DFT results

BaPt4In6 in I-42m by r2SCAN -> volume of the conventional unit cell (22 atoms) 505.8 Å³, volume per atom 22.99 Å³
Cd3MgS2Se2 in R-3m by MACE-MPA-0 (machine-learned potential) -> volume of the conventional unit cell (hexagonal axes) 517.9 Å³, number of atoms in the cell 24